DFT results

In4GeS3 (space group #139); GGA-PBEsol; unit-cell volume: 346.1 Å³; number of formula units Z: 2; volume per atom: 21.63 Å³
CaYCu2 (space group #225); r²SCAN; conventional cell volume (16 atoms): 336.5 Å³
La2IrCuAs2O2 (space group #115); r²SCAN; volume of the unit cell (8 atoms): 146.0 Å³
Cd2Zn5S4Se3 (space group #160); GGA-PBEsol; volume of the conventional unit cell (hexagonal axes, 42 atoms): 925.7 Å³